Simulation summary

## monoclinic Pd8Ti2Y (C2/m)
r2SCAN results
average interband contribution to Im(ε) in the 800–2500 nm range: 36

## tetragonal InV2Nb (P4/mmm)
r2SCAN results
average interband contribution to Im(ε) in the 800–2500 nm range: 25